VFeCoNi (space group Pmmm) by r2SCAN → imaginary part of the dielectric constant due to interband transitions at 3 eV 26, imaginary part of the dielectric constant due to interband transitions at 5 eV 7.1
BaRh$_2$Si$_9$ (space group C2/c, No. 15) by HSE06 → calculated minimum vertical gap between the valence and conduction bands 0.54 eV
rocksalt CaTe (space group Fm$\bar{3}$m, No. 225) by HSE06 → net magnetization 0.00 Bohr magnetons per atom
La in place of Ti at the interface of C49-TiSi2(010) on Si(001), 1.69×10¹⁴ per cm² by HSE06 (remark: the contact is strongly strained; a lone dopant may differ; an idealized interface; the same calculation in r2SCAN failed its lab check) → segregation energy from bulk C49-TiSi$_2$ -3.51 eV
double perovskite Cs$_2$NaScBr$_6$ by r2SCAN+rVV10 → position of the highest-frequency peak in the bromine NQR spectrum 46.5 MHz
SrV$_4$O$_9$ (space group P4/n, No. 85) by r2SCAN+U → DOS effective mass m$_d$* of the conduction band 9.7 m_e, conduction band effective density of states N$_c$ at 300 K 7.6e+20 per cm³, energy separation to the next conduction band of the same spin 0.00 eV, effective mass of holes 15 m_e, m$_{dh}$* 18 m_e, effective density of states in the valence band at 300 K 2e+21 per cm³
double perovskite Ca$_3$TeO$_6$, As-for-O substitution (site 2 of 3), 1 in 24 by HSE06 → calculated width of the largest electronic gap close to E$_F$ 1.935 eV, calculated energy gap between occupied and unoccupied states 1.580 eV, net spin magnetic moment per cell 1 μ_B, highest spin moment of any atom 0.427 μ_B
Ca$_2$Co(BO$_3$)$_2$ (space group C2/m, No. 12) by r2SCAN+U → EFG V$_{zz}$ (Ca) -0.90 ×10²¹ V/m², EFG asymmetry parameter η at the Ca site 0.62, Ca quadrupolar coupling magnitude 0.891 MHz, position of the highest-frequency peak in the calcium NQR spectrum 0.183 MHz, EFG V$_{zz}$ (Co) -10.7 ×10²¹ V/m², EFG asymmetry parameter η at the Co site 0.63
Ga2TeSe (space group R3m) by PBEsol+D3 → elastic modulus C$_{33}$ 42.80 GPa, elastic modulus C$_{44}$ 11.93 GPa, polycrystalline Poisson's ratio ν (Hill average) 0.267
PbPt(SO$_4$)$_2$ (space group C2/m, No. 12) by r2SCAN → number of 3p electrons per sulfur atom in filled states 1.2, DOS-weighted average of E − E$_{VBM}$ over occupied S 3p states -7.86 eV, number of 2p electrons per oxygen atom in filled states 4.8, DOS-weighted average of E − E$_{VBM}$ over occupied O 2p states -4.76 eV
Ca$_4$AsNTe (space group Cmcm, No. 63), XPS N 1s signal by HSE06 → E$_B$ referred to the valence-band maximum (VBM) 393.80 eV
Na$_2$PtSe$_2$ (space group Cmc2$_1$, No. 36) by r2SCAN → electron Fröhlich coupling constant 1.83, electron polaron binding energy 38 meV, electron effective mass including polaronic renormalisation 0.97 m_e, Frohlich coupling strength for holes 2.22, stabilisation energy of the hole polaron 46 meV, hole polaron effective mass 2.2 m_e
RbBiZnF$_6$ (space group P$\bar{3}$1c, No. 163) by r2SCAN shifted to the HSE06 gap+SOC → refractive index n (λ → ∞) 1.54, optical permittivity ε$_{opt}$ 2.37, index of refraction at 589 nm 1.56, birefringence in the long-wavelength limit 0.046, double refraction for 589 nm light 0.049, Abbe's number 35
BaLaAg2 (space group Pmn21) by r2SCAN → reflectivity for light of wavelength 450 nm 44 %, reflectivity for light of wavelength 550 nm 48 %, reflectivity for light of wavelength 633 nm 51 %, reflectivity for light of wavelength 650 nm 52 %
Mg$_2$AlSi (space group P2$_1$/m, No. 11) by r2SCAN → formation energy from the elements -0.01 eV atom⁻¹
CaNiAs$_2$ (space group Cmcm, No. 63) by r2SCAN → width of the energy range where the principal components of Re ε differ in sign 0.00 eV, mean ε2 over 800–2500 nm (interband only, no Drude term) 29